First-principles data

r²SCAN+rVV10 predicts that SnHgTlBr5 (space group C2/c, No. 15) has an E above hull of 85 meV per atom, an E_coh of 2.45 eV atom⁻¹, a density ρ of 5.44 g/cm3 and a formation energy E_f calculated with spin–orbit coupling (SOC) of -0.671 eV atom⁻¹.
GW (G0W0@r²SCAN) gives ThNBr (space group P4/nmm) a Z factor at the valence band edge of 0.78 and a Z factor at the conduction band edge of 0.80.
r²SCAN+rVV10 predicts that Np3Tl2KS8 (space group R3m, No. 160) has a J_s of 0.22 T and a spin polarization at the Fermi level of 93 %.
r2SCAN gives ε-iron monosilicide (space group P213, No. 198) a density of states at the Fermi level of 0.33 per eV per atom.
HSE06 predicts that Ga2SiS (space group I-42d, No. 122) has a calculated direct band gap of 2.26 eV.
HSE06 predicts that a fluorine atom occupying an oxygen site in hafnium-silicon-oxygen glass (16.7 at.% Hf, 16.7 at.% Si and 66.7 at.% O) (remark: this method failed its lab check; a learned potential made the glass) has a CTL standard deviation across sites, (+1/0), relative to E_VBM of 0.33 eV, a CTL standard deviation across sites, (0/-1), relative to E_VBM of 0.63 eV and a CTL standard deviation across sites, (+1/-1), relative to E_VBM of 0.33 eV.
r²SCAN+rVV10 with HSE06 band edges gives layered perovskite Ca3Ti2O7(100) deposited on cubic ZnSe(110), coincidence cell 2 a hole barrier from Ca3Ti2O7 into ZnSe of -2.25 eV and an electron barrier from ZnSe into Ca3Ti2O7 of -0.557 eV.
r²SCAN + spin-orbit coupling predicts that positive charge carriers (holes) in defect chalcopyrite zinc gallium telluride (space group I-4, No. 82) has a thermoelectric power at 900 K and a carrier density of 1e+18 cm⁻³ of 621 μV/K, a thermoelectric power at 900 K and a carrier density of 1e+19 cm⁻³ of 430 μV/K, a thermoelectric power at 900 K and a carrier density of 1e+20 cm⁻³ of 242 μV/K and a thermoelectric power at 900 K and a carrier density of 1e+21 cm⁻³ of 96 μV/K.